1. NaBiO2 (sodium bismuth oxide) [C2/c]: HSE06 with spin-orbit coupling where it matters, at 300 K HSE06 electron DOS mass 0.54 m_e
2. HfSnO4 (hafnium tin oxide) [P2/c], carriers: electrons: HSE06 with spin-orbit coupling where it matters, at 300 K HSE06 electron DOS mass 0.48 m_e